First-principles data

HSE03 predicts that YMo2W2Cu3O12 [C2/m] (remark: another spin order may be lower) has a net moment per formula unit of 4.54 μB.
revTPSS predicts that RhCu [Pmma] (remark: another spin order may be lower) has a net moment per formula unit of 0.84 μB.
rVV10 predicts that Heusler Ni<sub>2</sub>TiGa has a net moment per formula unit of 0.00 μB.
DFT-PBE gives Hf<sub>3</sub>Co<sub>3</sub>Sb<sub>4</sub> [I-43d] a net moment per formula unit of 0.17 μB.
DFT (r2SCAN) gives SrAlGe [P6<sub>3</sub>/mmc] a net moment per formula unit of 0.00 μB.
DFT (r2SCAN) gives KSr<sub>2</sub>ScSe<sub>4</sub> [P2/c] a net moment per formula unit of 0.00 μB.
r2SCAN+U gives PbInMoF<sub>6</sub> [P-31c] a net moment per formula unit of 3.00 μB.
r2SCAN+U gives Ba<sub>11</sub>BiCu<sub>6</sub>W<sub>6</sub>O<sub>36</sub> [P1] a net moment per formula unit of 1.00 μB.
r2SCAN+rVV10 gives Bi<sub>7</sub>Se<sub>9</sub>Br<sub>3</sub> [P3] a net moment per formula unit of 0.00 μB.
r2SCAN+U predicts that Cs<sub>2</sub>Ni<sub>3</sub>VF<sub>12</sub> [R-3m] has a net moment per formula unit of 3.00 μB.
DFT (r2SCAN) predicts that Na<sub>4</sub>Fe<sub>3</sub>ZnF<sub>12</sub> [Im-3m] (remark: another spin order may be lower) has a net moment per formula unit of 12.0 μB.
DFT (r2SCAN) predicts that AgSbSe [Pmn2<sub>1</sub>] has a net moment per formula unit of 0.00 μB.
DFT (r2SCAN) gives Ni<sub>2</sub>ZnSn [Fm-3m] a net moment per formula unit of 0.00 μB.
r2SCAN+rVV10 predicts that CaLaFe4B4 [P4/mmm] has a net moment per formula unit of 0.00 μB.
DFT-PBE gives IrMn [P4/mmm] (remark: doubtful; other calculations of this phase find no net moment) a net moment per formula unit of 1.07 μB.
DFT (r2SCAN) gives La<sub>2</sub>Bi<sub>2</sub>Ti<sub>3</sub>O<sub>12</sub> [Imm2] a net moment per formula unit of 0.00 μB.
DFT (r2SCAN) gives CsRh<sub>3</sub>Pb<sub>5</sub> [P6/mmm] a net moment per formula unit of 0.00 μB.
DFT (r2SCAN) predicts that Hg6Si2O7 [C2/m] has a net moment per formula unit of 0.00 μB.
hybrid DFT (HSE06) gives NdTaSbO [P4/nmm] (remark: another spin order may be lower) a net moment per formula unit of 2.76 μB.
DFT (r2SCAN) predicts that SrNb2O4 [Pbcm] has a net moment per formula unit of 0.00 μB.
r2SCAN+U+rVV10 predicts that VReCl<sub>6</sub> [P-31m] has a net moment per formula unit of 0.00 μB.
r2SCAN+rVV10 gives BiRe3O12 [P63/m] a net moment per formula unit of 0.00 μB.
optB86b-vdW predicts that FeSe [P6<sub>3</sub>/mmc] (remark: other calculations of this phase find no net moment) has a net moment per formula unit of 2.11 μB.
r2SCAN+U+rVV10 predicts that Cu(NO<sub>3</sub>)<sub>2</sub> [Cmc2<sub>1</sub>] has a net moment per formula unit of 0.00 μB.